Computed values

Ba2 Co1 I1 O3 (Pmc2₁, #26) / r2SCAN+U+rVV10 / total magnetic moment per formula unit: 0.00 μB
SrLa2Sb5Se4S8 (P1) / DFT (r2SCAN) / total magnetic moment per formula unit: 0.00 μB
Ba3 Nb1 O9 V2 (Cm, #8) / r2SCAN+U / total magnetic moment per formula unit: 0.00 μB
La2 Mn1 Sn1 (R3m, #160) / DFT (PBEsol) (remark: not the ground state) / total magnetic moment per formula unit: 2.64 μB
O10 Rb1 V4 (P-1, #2) / PBE0 (remark: the magnetic order is undecided) / total magnetic moment per formula unit: 0.00 μB
Ce2 Co12 Si7 (P-6, #174) / DFT (r2SCAN) / total magnetic moment per formula unit: 4.91 μB
Li2 O9 Si4 (P-1, #2) / DFT (r2SCAN) / total magnetic moment per formula unit: 0.00 μB
Pb2 Ru2 Zr3 (I4/mmm, #139) / DFT (PBEsol) / total magnetic moment per formula unit: 0.00 μB
Hf1 O8 Ti2 V1 (P2, #3) / DFT (r2SCAN) (remark: another spin order may be lower) / total magnetic moment per formula unit: 1.00 μB
C1 F1 Nb1 Zr1 (R3m, #160) / DFT (r2SCAN) / total magnetic moment per formula unit: 0.00 μB
O1 Se2 V1 Y1 (C2/m, #12) / MS0 / total magnetic moment per formula unit: 2.0 μB
Cu3 Mn1 Ni3 Sc1 (R3, #146) / DFT (r2SCAN) (remark: another spin order may be lower) / total magnetic moment per formula unit: 4.46 μB
Y2RuO5 (I4/m) / DFT (r2SCAN) / total magnetic moment per formula unit: 0.00 μB
Fe1 Mn1 Ni2 (I-4m2, #119) / DFT (r2SCAN) (remark: another spin order may be lower) / total magnetic moment per formula unit: 7.93 μB
LiBiO2 (Ibam) / DFT (r2SCAN) / total magnetic moment per formula unit: 0.00 μB
CdMn2FeTe4 (I-42m) / r2SCAN+rVV10 (remark: the magnetic order is undecided) / total magnetic moment per formula unit: 0.00 μB
Fe1 Mn2 Pd2 Pt1 (P4mm, #99) / mBEEF (remark: not the ground state) / total magnetic moment per formula unit: 12.56 μB
V2Sn3Te10 (C2/m) / HSEsol (remark: another spin order may be lower) / total magnetic moment per formula unit: 3.51 μB
Os1 Si1 V2 (Ama2, #40) / DFT (r2SCAN) / total magnetic moment per formula unit: 0.00 μB
Al1 Ge1 Mn4 Rh2 (I4mm, #107) / DFT (r2SCAN) / total magnetic moment per formula unit: 1.78 μB
RhCo3 (R-3m) / DFT (PBEsol) (remark: another spin order may be lower) / total magnetic moment per formula unit: 5.61 μB
Fe1 Ir1 O8 Sr4 (Cmmm, #65) / DFT (r2SCAN) (remark: the magnetic order is undecided) / total magnetic moment per formula unit: 7.0 μB
Ge2 La3 Ni1 (Pnma, #62) / DFT (r2SCAN) / total magnetic moment per formula unit: 0.91 μB
BaCoAlF7 (C2/c) / DFT (r2SCAN) (remark: another spin order may be lower) / total magnetic moment per formula unit: 3.0 μB